Pnma SrHfO3(010) on Im-3m Fe(100) by r2SCAN+rVV10 (remark: this method missed its lab check) → out-of-plane ε<sub>∞</sub> of the film 4.09
bcc Mo(110) with a cubic La<sub>2</sub>Hf<sub>2</sub>O<sub>7</sub>(110) overlayer by r2SCAN+rVV10 (remark: this method missed its lab check) → out-of-plane ε<sub>∞</sub> of the film 4.34
P41212 SiO2(101) on P-6m2 WN(0001) by r2SCAN+rVV10 (remark: this method missed its lab check) → out-of-plane ε<sub>∞</sub> of the film 2.25